Computed values

As2CaCu2Sr in #164, v_Cu^{0}, 24 atoms/cell; r²SCAN; calculated widest gap near the Fermi level 0.214 eV; calculated gap between filled and empty levels 0.000 eV
CaTa4O11(10-12) (P6_322)/GeTe(110) (Fm-3m); r2SCAN+rVV10; shortest distance across 1.86 Å
Pd8Al7Ga in I4/mmm, close pair; r2SCAN+D3(BJ); density of states within about 0.4 eV of the Fermi level 0.319 states/eV per atom; interaction energy of the pair (negative for attraction) -0.006 eV
Cu2GeSe4Sr in #40; r²SCAN; quadrupole coupling size (Cu) 10.4 MHz; highest NQR line (Cu) 5.66 MHz; field gradient Vzz (Ge) -1.80 ×10²¹ V/m²; field gradient's asymmetry (Ge) 0.16; quadrupole coupling size (Ge) 8.53 MHz; highest NQR line (Ge) 1.42 MHz
NTa3Zn(130) surface in #63, top layer Zn, then Ta; r²SCAN; work function 4.36 eV
BNbO4 in #141; HSE06; calculated least direct gap 4.31 eV
InS3Sc in #36; GW (G0W0 from r2SCAN); calculated least direct gap 3.28 eV; quasiparticle weight at valence top 0.76; quasiparticle weight at conduction bottom 0.76; calculated band gap with spin-orbit coupling 3.17 eV; calculated least direct gap with spin-orbit coupling 3.28 eV
MgZrPdCu in F-43m; r²SCAN; volume 16.8 Å³ per atom
AuBa6Sr2 in #225; r²SCAN; bulk modulus 10 GPa
InTi3 in #139, ε_[001] = +1%, uniaxial; MACE-MPA-0 (machine-learned potential); lowest optical phonon at the zone centre (negative if imaginary) 123.1 cm⁻¹
BrK5O6 in #12; r²SCAN; energy of formation -0.93 eV per atom
Co9SnGe8 in P-6m2, spin-orbit: if heavy; Ziman's formula (on r2SCAN's electron-phonon coupling, with PBEsol's spin-orbit correction); rise of the phonon-limited resistivity with temperature at 300 K in r2SCAN, with any correction for spin-orbit coupling 0.367 % per K
La2Mg4NiPt in #38; r²SCAN (remark: metallic, and in good metals electrons carry most of the heat); bulk over shear modulus 2.40; longitudinal sound speed 4.00 km/s; transverse sound speed 2.07 km/s; mean sound speed 2.32 km/s; Debye temperature 243 K; minimum lattice thermal conductivity 0.56 W/(m K)
Y3TiPd12 in P4/mmm; r²SCAN; interband ε2 (3 eV) 27; interband ε2 (5 eV) 9.1
Cl6MnPuRb in #163; r2SCAN+U; net moment 0.00 μB per atom
Ca2LaNi in #63; r²SCAN; net moment 0.12 μB per atom
CaIn2Sb2 in #166; r2SCAN+rVV10; volume 31.8 Å³ per atom
Zr11Pt4Zn9 in Cmmm; r²SCAN; energy of formation -0.57 eV per atom
Ag10CaPd2 in #69; r²SCAN; plasma frequency 5.66 eV; rms Fermi velocity 8.82 ×10⁵ m/s; resistivity times mean free path 14.0 ×10⁻¹⁶ Ω m²; lowest plasma frequency 5.57 eV; highest plasma frequency 5.74 eV; resistivity times mean free path along best axis 13.2 ×10⁻¹⁶ Ω m²
CoFeSi in #62; r2SCAN+DMFT at 600 K with a fixed double counting; magnetic ions' share of the states at the poorer edge of the gap by DMFT, taken as 0 if there is no gap or a wide band sets it 0.00 %; mean lasting moment of the Fe atoms by DMFT 0.75 μB
CePH in P63/mmc; r²SCAN; band centre from the valence band top (filled shells, H 1s) -2.91 eV
BiLaO3 in #62, at a temperature of 600 K; r²SCAN; lattice thermal conductivity 1.9 W/(m K); isotopically pure lattice thermal conductivity 1.9 W/(m K); lattice thermal conductivity in 100 nm grains 1.7 W/(m K); lattice thermal diffusivity 0.83 mm²/s; isochoric heat capacity 2.32 MJ/(m³ K); heat capacity weighted anharmonic linewidth percent of frequency 6.2
Al3C3Lu in #194; r²SCAN; energy of formation -0.47 eV per atom
AgO4VZn in #82, Li_Zn; r2SCAN with HSE06 band edges (remark: further charges may be stable); unpaired electrons (charge 0) 1; unpaired electrons (charge -1) 0.00
OZr2 in #58; r²SCAN; field gradient Vzz (Zr) 2.62 ×10²¹ V/m²; field gradient's asymmetry (Zr) 0.56; quadrupole coupling size (Zr) 11.2 MHz; highest NQR line (Zr) 3.17 MHz; field gradient Vzz (O) 1.16 ×10²¹ V/m²; field gradient's asymmetry (O) 0.91
Ag5PS4Cl2 in Amm2; r²SCAN; energy of formation -0.40 eV per atom
AlB6Ta2 in #191; PBEsol; volume 8.9 Å³ per atom
Nb2S8SnTi in #8; r2SCAN+D3(BJ); energy of formation -1.14 eV per atom
Ni4Ta3W2 in #139; r²SCAN; root-mean-square Fermi velocity 4.12 10⁵ m/s; plasma frequency along a 4.20 eV; plasma frequency along b 4.20 eV; plasma frequency along c 2.43 eV
AgIn2Ir2Mg5 in #127; r²SCAN; permittivity at 633 nm (ε1) -8.9; permittivity at 633 nm (ε2) 19
non-crystalline Ta2O5-Sc2O3 (molar ratio 88:12); r2SCAN+rVV10 (remark: a learned potential made the glass); harmonic heat capacity (500 K) 0.366 J/(g K); harmonic heat capacity (600 K) 0.379 J/(g K)
AcIO6Zn in #149; r²SCAN; hole mass (in the ab plane) 7.0 m_e; hole mass (along c) 3.8 m_e